Task: estimate the r²SCAN+U result for Sr3MnNb2O9 (P-3m1, No. 164).
Answer: total spin moment 0.00 μB/formula unit